Calculated properties

Compound	Space group	System	Functional	Remark	Result
GaPtCaBa	Amm2	-	r²SCAN	-	elastic tensor component C11 66.7 GPa; elastic tensor component C12 17.3 GPa; elastic tensor component C13 14.8 GPa; elastic tensor component C22 52.4 GPa; elastic tensor component C23 20.4 GPa; elastic tensor component C33 31.1 GPa
Fe5NiO8	C2/m	-	r2SCAN+U	-	density of states effective mass for electrons 2.1 m_0; electron effective density of states (Nc) at 300 K 7.7e+19 per cm³; spacing of the two lowest conduction bands in the spin channel of the CBM 0.18 eV; energy separation to the opposite-spin conduction band minimum 0.70 eV; effective mass of a hole (m*_h) 3.1 m_0; m_h* (DOS) 1.9 m_0
Ga5CuMg4	I4	-	r²SCAN	-	colour parameter L* 86; redness (a*) 1; CIELAB yellow-blue coordinate b* -3; C* 3
SnCuEr3S7	P63	Sn-site vanadium	HSE	4f levels left out	ε(1+/0) − E_v 0.42 eV; E_c − ε(1+/0) 2.06 eV; ε(0/1-) − E_v 0.94 eV; E_c − ε(0/1-) 1.55 eV; ε(1-/3-) − E_v 2.30 eV; E_c − ε(1-/3-) 0.18 eV
NbMoRu2Co2	P-3m1	2 + 2 superlattice	r²SCAN	-	formation enthalpy -0.06 eV per atom
ScPdGe	P-62m	-	r²SCAN	-	(1/ρ)(dρ/dT) at 300 K 0.35 % per K; volume resistivity at 77 K 8.9 μΩ-cm; electrical resistivity ρ at 300 K of a 8 nm wire oriented along the most favourable of the three axes 38 μΩ-cm; current-weighted electron mean free path at 300 K 3.3 nm; τ_Drude (300 K) 7.0 fs; κ_e (Wiedemann–Franz, 300 K) 15 W/m-K
SrMg9Pd2	I41/amd	-	r²SCAN	-	400–700 nm absorption cross section per volume of a sphere in water in the small-particle limit 22 μm²/μm³; 700–1350 nm absorption cross section per volume of a sphere in water in the small-particle limit 2.8 μm²/μm³
U3O10H2	P-1	-	r2SCAN shifted to the HSE06 gap + SOC	-	direct absorption onset at α = 1 μm⁻¹ 3.79 eV; calculated onset energy in excess of the band gap E_g 0.12 eV; direct absorption onset at α = 10 μm⁻¹ 4.18 eV; 589 nm absorption coefficient due to k-conserving transitions 0.00 per μm; theoretical maximum power conversion efficiency of a 0.5 μm thick solar cell from direct absorption 0.3 %
Ni4Sc3Ge4	Immm	-	r²SCAN	-	unscreened Drude plasma frequency ħω_p 2.69 eV; minimum unscreened ħω_p over polarizations 2.11 eV; lowest-energy plasmon 17.06 eV; total solar absorptance of an opaque surface 49 %; visible light transmittance of a 10 nm film 22 %; energy width ΔE of the hyperbolic window 0.00 eV
MgHg2Se3	Imm2	Li on Mg's site	DD-RSH-CAM	-	ε(0/1-) − E_v 0.03 eV; E_c − ε(0/1-) 1.30 eV
UHg3F6	P-31m	-	r2SCAN+rVV10	-	imaginary dielectric function ε_2 (interband only) at 0.5 eV 0.36; imaginary dielectric function ε_2 (interband only) at 0.75 eV 0.14; imaginary dielectric function ε_2 (interband only) at 1 eV 0.28; imaginary dielectric function ε_2 (interband only) at 1.25 eV 1.1; imaginary dielectric function ε_2 (interband only) at 1.5 eV 1.2; imaginary dielectric function ε_2 (interband only) at 2 eV 0.65
La6Ge3TeSe2	C2/m	-	r2SCAN+rVV10	-	total solar absorptance of an opaque surface 64 %; visible light transmittance of a 10 nm film 48 %; energy width ΔE of the hyperbolic window 0.00 eV; mean interband ε″ (800–2500 nm) 13